Calculated properties

Within r2SCAN-L, NdN (Fm-3m) is found to have a unit-cell volume of 136.8 Å³ and a number of atoms in the cell of 8.
Y3GaO (Pm-3m) was studied in r2SCAN meta-GGA, where its volume of the unit cell (5 atoms) equals 103.0 Å³.
RbICl (I4/mmm) was studied in r2SCAN+rVV10, where its unit cell volume equals 469.4 Å³ and its number of formula units Z equals 4.
RePt3B (#164) was studied in r2SCAN meta-GGA, where its volume of the unit cell equals 133.9 Å³, its number of formula units Z equals 2 and its volume per atom equals 13.39 Å³.
CaHfO (#59) was studied in r2SCAN meta-GGA, where its cell volume (78 atoms) equals 1313 Å³.
FeAlF5 (#63) was studied in r2SCAN+U, where its unit cell volume (28 atoms) equals 327.9 Å³.
CO2 (#136) was studied in TPSS, where its unit cell volume equals 61.52 Å³ and its number of atoms in the cell equals 6.
Hf2CuH2 (#139) was studied in DFT (PBEsol), where its cell volume V (10 atoms) equals 117.0 Å³.
HfNi2B2 (#139) was studied in rMS-RPBEl, where its volume of the conventional unit cell equals 101.2 Å³ and its number of formula units Z equals 2.
Within rVV10, C9H3Br2NO2S (#15) is found to have a unit-cell volume (Z = 8) of 1927 Å³.
Within r2SCAN meta-GGA, Ca3Ga2N4 (#15) is found to have a unit-cell volume of 491.0 Å³ and a number of atoms in the cell of 36.
Ti5Ni6Cu (Immm) was studied in HSE06 hybrid DFT, where its unit cell volume equals 312.9 Å³, its number of formula units Z equals 2 and its volume per atom equals 13.04 Å³.
Within rev-vdW-DF2, GeBi2Te4 (#166) is found to have a unit cell volume (hexagonal axes, Z = 3) of 683.1 Å³.
tetragonal Fe2B (I4/mcm) was studied in TM, where its volume of the unit cell equals 106.0 Å³, its number of formula units Z equals 4 and its volume per atom equals 8.830 Å³.
Hf3O (#167) was studied in r2SCAN meta-GGA, where its conventional cell volume (hexagonal axes, Z = 6) equals 411.1 Å³ and its volume per atom equals 17.13 Å³.
BaSr3Ta4Ir4 (#107) was studied in PET-MAD-S 1.6 (machine-learned potential), where its cell volume (24 atoms) equals 631.6 Å³.